Simulation summary

| formula | symmetry | functional | remark | result |
|---|---|---|---|---|
| Ta3TiS6 | P6_322 | r²SCAN | - | total spin moment per formula unit 0.00 μB |
| MgY3H4 | P4/mmm | r²SCAN | - | total magnetic moment 0.00 μB per formula unit |
| VTa2MoO8 | Cm | revPBE | another spin order may be lower | total spin moment per formula unit 3.01 μB |
| antifluorite SnMg2 | Fm-3m | r²SCAN | - | total spin moment per formula unit 0.00 μB |
| GaSc5Ge2 | Cmcm | r²SCAN | - | total spin moment 0.00 μB/formula unit |
| MoV3S5Se3 | P3m1 | PBEsol+SOC | another spin order may be lower | net moment 2.36 μB/formula unit |
| ZrRb2As2 | P-4m2 | r²SCAN+rVV10 | - | total moment μ_tot 0.00 μB per formula unit |
| In3ZnBa2 | Cm | r²SCAN+rVV10 | - | total spin moment per formula unit 0.00 μB |
| Bi2PdCa6 | P-62m | r²SCAN+rVV10 | - | total magnetic moment 0.7 μB per formula unit |
| SnNi9Fe2 | P4/mmm | PBEsol | - | net moment per formula unit 9.95 μB |
| Hf8Sr3Li2N12 | R-3m | r²SCAN | - | total magnetic moment 0.00 μB/formula unit |
| hexagonal FeGe | P6/mmm | PBE | other calculations of this phase find no net moment | net moment per formula unit 1.32 μB |
| Bi2Y4N | I4/mmm | r²SCAN+rVV10 | - | total magnetic moment 1.46 μB/formula unit |
| TaBaSbO5 | Pnma | r²SCAN | - | total moment μ_tot 0.00 μB per formula unit |
| WRuB2 | Imm2 | r²SCAN | - | net magnetic moment 0.00 μB per formula unit |
| TaRb2SbO6 | Fm-3m | r²SCAN | - | net moment per formula unit 0.00 μB |
| As4Te3S3 | P21/m | r²SCAN+rVV10 | - | magnetic moment 0.00 μB per formula unit |
| NiMn2Li3As3 | P4/nmm | r²SCAN | - | magnetic moment 0.00 μB/formula unit |
| PtVSe4 | P2/m | PBE+D3(BJ) | another spin order may be lower | total magnetic moment 1.24 μB per formula unit |
| spinel Cr2CdS4 | - | rVV10 | - | magnetic moment 6.00 μB/formula unit |
| Hg2Rh4Mn2MgH | I4/mmm | r²SCAN | the magnetic order is undecided | net moment 0.00 μB/formula unit |
| Al2Zn3S6 | R3 | r²SCAN | - | net magnetic moment 0.00 μB/formula unit |
| Ga4Fe2Zn3Te12 | I-42m | r²SCAN+rVV10 | - | net magnetic moment 0.00 μB per formula unit |
| SnClF | Pnma | HSE06+D3 | - | total spin moment per formula unit 0.00 μB |